| Crystal | Symmetry | Theory | Result |
|---|---|---|---|
| trigonal AuRh3Zr2 | P-3m1, No. 164 | r2SCAN | Zr-4d N(EF) per eV per Zr atom 0.37; Rh-4d N(EF) per eV per Rh atom 0.22; Au-5d N(EF) per eV per Au atom 0.039 |
| hexagonal Tc2InBa3O9 | P63/mmc, No. 194 | r2SCAN | Ba-5d N(EF) per eV per Ba atom 0.056; In-5s N(EF) per eV per In atom 0.001; In-5p N(EF) per eV per In atom 0.021; Tc-4d N(EF) per eV per Tc atom 1.68; O-2p N(EF) per eV per O atom 0.28 |